löllingite (FeAs$_{2}$) by r²SCAN's bands fitted to HSE06's (with spin-orbit coupling) → SOC-included HSE06 gap of the input bands 1.29 eV
trigonal AlGeTe$_{3}$ [#162] by r²SCAN's bands fitted to HSE06's (with spin-orbit coupling) → SOC-included HSE06 gap of the input bands 1.39 eV